Formula, Symmetry, Case, Functional, Remark, Result
Ca2PdCuAl4, Amm2, -, r²SCAN, -, bulk modulus 60 GPa
BSeF, R3m, -, r²SCAN+rVV10 and r²SCAN, signs depend on the cell's orientation, piezoelectric stress coefficient (e15) -0.11 C/m²; piezoelectric stress coefficient (e22) -0.43 C/m²; piezoelectric stress coefficient (e31) -0.20 C/m²; piezoelectric stress coefficient (e33) -0.32 C/m²
BeCu2SiS4, I-42m, +2% biaxial strain in the (100) plane, r²SCAN+D4, -, "energy relative to the unstrained cell 4.984 meV/atom; mean in-plane stress, positive in tension 2.390 GPa"
pyrochlore Y2Pt2O7, -, -, HSE, -, calculated least direct gap 3.65 eV; density 8.66 g/cm³; energy above competing phases -136 meV/atom